Q: What does r2SCAN+U give for MoSi2O6 in C2/c?
A: The mean electron mass is 9.80 electron masses.

Q: What does DFT-PBEsol give for magnesium germanium nitride (MgGeN2) in R-3m?
A: The mean electron mass is 0.39 electron masses.

Q: What does DFT-PBEsol give for chalcopyrite AGSe (applied [110]–[001] shear of +1.5%) (remark: doubtful: the gap is so narrow that the bands may be inverted)?
A: The mean electron mass is 0.04 electron masses.

Q: What does TM give for beta-oxygen (ε_biax = +2% in the (0001) plane, all other strains zero)?
A: The mean electron mass is 3.12 electron masses.